formula, case, method, remark, barrier height for migration in the [0 0 1] direction [eV]
monoclinic zirconia, "Va(Zr)-mediated Al(Zr) diffusion, 5- charge state", RPA+ on HSE06's orbitals, "The guest and the vacancy have formal charges of one sign, so they may repel, and be kept together only by the definition; this method missed its lab check", 1.92
polar orthorhombic hafnium oxide, "diffusion of interstitial Au, 1- charge state", DFT (r2SCAN), "In r2SCAN a form with the displaced host atom further from the guest, or the host further rearranged, lies up to 0.1 eV below the lowest compact form; this method missed its lab check", 1.36